Calculated properties

1. Rb$_{2}$NbCl$_{6}$ (space group I4/mmm): r2SCAN meta-GGA formation energy per atom -1.94 eV per atom; vs experiment: Rb2NbCl6 (Fm-3m): formation enthalpy = -1619 kJ/mol
2. Ba3BiMn3N3 (space group Fmmm): r2SCAN meta-GGA formation energy per atom -0.68 eV per atom
3. AlB$_{2}$N$_{2}$P (space group I-4m2): revTPSS formation energy per atom -0.58 eV per atom
4. YSc$_{6}$N$_{7}$ (space group R-3m): MACE-MPA-0 (machine-learned potential) formation energy per atom -1.90 eV per atom
5. PaRh2P2 (space group No. 164): r2SCAN meta-GGA formation energy per atom -1.11 eV per atom
6. (NH$_{4}$)$_{2}$CsCr(O$_{2}$)$_{4}$ (space group I-42m): r2SCAN meta-GGA formation energy per atom -0.72 eV per atom
7. U2CrMn3 (space group Ama2): GGA-PBE formation energy per atom 0.01 eV per atom
8. VMo(BO3)2 (space group R-3): r2SCAN+U formation energy per atom -2.51 eV per atom